According to r2SCAN meta-GGA, Ca₂MgPd₄P₃ (No. 115) has a modulus of rigidity (G) of 34.9 GPa, an E-modulus of 94.3 GPa, a Poisson's ratio σ of 0.35, a density of 5.90 g cm⁻³, a bulk modulus of elasticity of 105 GPa and a universal anisotropy index A^U of 0.13.